{"formula": "SrIr2In3", "sg": "Cmcm", "xc": "DFT-r2SCAN", "L* value": 72, "CIE 1976 a* coordinate": 6, "b* value": 5, "colour coordinate C* (CIELAB)": 7}
{"formula": "Pd4CuAu4", "sg": "I4/mmm", "xc": "DFT-r2SCAN", "L* value": 81, "CIE 1976 a* coordinate": 1, "b* value": 6, "colour coordinate C* (CIELAB)": 6}
{"formula": "Eu3Ga5", "sg": "Cmcm", "xc": "DFT-r2SCAN", "L* value": 78, "CIE 1976 a* coordinate": -1, "b* value": -2, "colour coordinate C* (CIELAB)": 2}
{"formula": "SrCeTi2O6", "sg": "I-42m", "xc": "r²SCAN+U", "L* value": 40, "CIE 1976 a* coordinate": -3, "b* value": -5, "colour coordinate C* (CIELAB)": 5}
{"formula": "Ba2Pt2Au", "sg": "C2/c", "xc": "DFT-r2SCAN", "L* value": 72, "CIE 1976 a* coordinate": 1, "b* value": 2, "colour coordinate C* (CIELAB)": 2}
{"formula": "ZrRhAu2", "sg": "I4/mmm", "xc": "DFT-r2SCAN", "L* value": 79, "CIE 1976 a* coordinate": 0.00, "b* value": -3, "colour coordinate C* (CIELAB)": 3}
{"formula": "SrMgZn2Ga", "sg": "Imm2", "xc": "DFT-r2SCAN", "L* value": 80, "CIE 1976 a* coordinate": -1, "b* value": -1, "colour coordinate C* (CIELAB)": 1}
{"formula": "LaNi2Cu3", "sg": "P6/mmm", "xc": "DFT-r2SCAN", "L* value": 82, "CIE 1976 a* coordinate": -1, "b* value": 4, "colour coordinate C* (CIELAB)": 4}
{"formula": "Sr2Pd3ZnGe4", "sg": "P-4m2", "xc": "DFT-r2SCAN", "L* value": 81, "CIE 1976 a* coordinate": 1, "b* value": 13, "colour coordinate C* (CIELAB)": 13}
{"formula": "Ca3In4Sn", "sg": "Cmcm", "xc": "DFT-r2SCAN", "L* value": 81, "CIE 1976 a* coordinate": 0.00, "b* value": -4, "colour coordinate C* (CIELAB)": 4}
{"formula": "Sc6BiAs2S3", "sg": "C2/m", "xc": "DFT-r2SCAN", "L* value": 64, "CIE 1976 a* coordinate": 2, "b* value": -4, "colour coordinate C* (CIELAB)": 5}
{"formula": "Y3Se2", "sg": "P-3m1", "xc": "r²SCAN+rVV10", "L* value": 79, "CIE 1976 a* coordinate": -5, "b* value": 31, "colour coordinate C* (CIELAB)": 31}